{"compound": "monoclinic indium monoselenide", "space_group": "#12", "method": "r²SCAN+rVV10", "density-of-states mass md* for holes [m₀]": 0.67, "effective density of states in the valence band at 300 K [per cm³]": 1.4e+19, "energy separation between the two highest valence bands [eV]": 0.88}
{"compound": "RhInCl6", "space_group": "#5", "method": "r²SCAN+rVV10", "density-of-states mass md* for holes [m₀]": 5.9, "effective density of states in the valence band at 300 K [per cm³]": 3.6e+20, "energy separation between the two highest valence bands [eV]": 0.11}